trigonal NbBaTeO6 (P-31c, #163) was studied in r2SCAN meta-GGA, where its colour CIELAB (L*) equals 50, its colour CIELAB (a*) equals 1, its colour CIELAB (b*) equals 30 and its colour CIELAB (C*) equals 30. orthorhombic Al5GaNi6 (Cmmm, #65) was studied in r2SCAN meta-GGA, where its formation energy equals -0.63 eV per atom. HfZrTa2Sn2 (I4mm) was studied in r2SCAN meta-GGA, where its volume equals 21.0 Å³ per atom. Antimony on the niobium site (3-fold site) in rhombohedral Nb4Ba5LiO15 (R-3m, #166) (1/4 substitution) was studied in GGA-PBEsol, where its substitution energy equals 5.04 eV. trigonal Al3RuIrMo3 (P3m1, #156) was studied in r2SCAN+rVV10, where its volume equals 15.5 Å³ per atom. amorphous Ge37Se63 was studied in r2SCAN+rVV10 (remark: a learned potential made the glass), where its harmonic heat capacity (500 K) equals 0.319 J/(g K) and its harmonic heat capacity (600 K) equals 0.321 J/(g K). Within r2SCAN shifted to the HSE06 gap, TlMnCrS3 (P21/m) is found to have a calculated onset above band gap of 0.39 eV, an onset of direct absorption at 10 per μm of 2.33 eV, a direct absorption at 589 nm of 3.4 per μm and an efficiency of an ideal solar cell 0.5 μm thick by direct absorption of 19.1 %. Within r2SCAN+D4, MgIn2SeS3 (P1) (+3.6% uniaxial strain along [100]) is found to have a lowest optical phonon at the zone centre (negative if imaginary) of 77.88 cm⁻¹, a mean electronic relative permittivity of 5.107 and a long-wavelength refractive index (mean over directions) of 2.260. tetragonal AuRu2Ti3 (P4/mmm, #123) was studied in r2SCAN meta-GGA, where its shear modulus equals 72.6 GPa, its Young's modulus equals 194 GPa, its Poisson ratio equals 0.33, its density equals 9.81 g/cm³, its hydrostatic bulk modulus equals 194 GPa and its universal anisotropy index equals 0.56. cubic In3Gd (Pm-3m, #221) was studied in r2SCAN meta-GGA, where its reflectance (450 nm) equals 66 %, its reflectance (550 nm) equals 69 %, its reflectance (633 nm) equals 71 % and its reflectance (650 nm) equals 72 %. Zr4VC4 (I4/m) was studied in r2SCAN meta-GGA, where its density of states within about 0.2 eV of the Fermi level equals 0.397 states/eV per atom, its spin polarisation near the Fermi level equals 26.10 %, its shear modulus (Hill average) equals 136.3 GPa, its Young's modulus (Hill average) equals 327.8 GPa, its elastic constant C11 equals 356.8 GPa and its elastic constant C12 equals 93.73 GPa. tetragonal InScYN3 (I4mm, #107) (ε_biax = +0.8% in the (001) plane) was studied in r2SCAN meta-GGA, where its strain normal to the (001) plane equals -0.642 %. orthorhombic RhLi2GeO6 (Pnn2, #34) was studied in r2SCAN meta-GGA, where its density equals 4.86 g/cm³, its energy above competing phases equals 150 meV/atom and its cohesive energy equals 4.37 eV/atom. Within r2SCAN meta-GGA, orthorhombic In2Ca5P6 (Pbam, #55) (at T = 600 K) is found to have a frequency below which heat is carried (50%) of 47 cm-1 and a frequency below which heat is carried (90%) of 148 cm-1. Within r2SCAN meta-GGA, cubic Al3Ga4In3Sr4Ge13 (P-43n, #218) is found to have a shear modulus of 16 GPa and a Young's modulus of 45 GPa. rhombohedral GaSbO3 (R-3, #148) was studied in r2SCAN+rVV10, where its mean electron effective mass equals 1.20 electron masses. rhombohedral Ag2Pt7Ba3 (R-3m, #166) was studied in r2SCAN meta-GGA, where its permittivity at 633 nm (ε1) equals -0.55 and its permittivity at 633 nm (ε2) equals 26. A (01-12) slab of rhombohedral NiZnF6 (R-3, #148) was studied in HSE06, as a correction to r2SCAN+rVV10, where its surface ionisation energy by HSE06 equals 11.62 eV and its surface electron affinity by HSE06 at the most stable face equals 7.93 eV. tetragonal Al2Zn2La (P4/mmm, #123) was studied in r2SCAN meta-GGA, where its resistivity at 300 K equals 16.0 μΩ cm. tetragonal AlPd6Zr (P4/mmm, #123) was studied in r2SCAN meta-GGA, where its plasma frequency equals 3.50 eV, its rms Fermi velocity equals 4.90 ×10⁵ m/s, its resistivity times mean free path equals 23.6 ×10⁻¹⁶ Ω m², its lowest plasma frequency equals 3.14 eV, its highest plasma frequency equals 3.66 eV and its resistivity times mean free path along best axis equals 22.8 ×10⁻¹⁶ Ω m². Within r2SCAN+rVV10, tetragonal BiIn2Se (I41/amd, #141) is found to have a calculated band gap of 0.00 eV. Sr3Au4Bi4 (Immm) was studied in r2SCAN+rVV10, where its absorption of a small sphere in water (400 to 700 nm) equals 15 μm²/μm³ and its absorption of a small sphere in water (700 to 1350 nm) equals 7.8 μm²/μm³. Within HSE06 hybrid DFT, triclinic FeVP2O8 (P1, #1) is found to have a calculated least direct gap of 2.14 eV. tetragonal SNF (P-421c, #114) (under 2 GPa pressure) was studied in PET-MAD-S 1.6+D3(BJ) (machine-learned potential), where its volume equals 13.0 Å³ per atom.